Computed values

Mg3Ni7As4 (C2/m), (100) surface, no spin by r²SCAN → surface energy 1.06 J/m2
Ca1 O3 Zr1 (R-3c, #167), (10-14) surface plane, O-terminated, with CaZrO beneath by r²SCAN → surface energy 1.27 J/m2
In2 S1 (R-3m, #166), (10-17) surface plane by r2SCAN+rVV10 (remark: perhaps lowered by a distortion) → surface energy 0.40 J/m2
Nb2 O8 Sr3 (R-3, #148), (01-12) surface plane by r2SCAN+rVV10 → surface energy 0.81 J/m2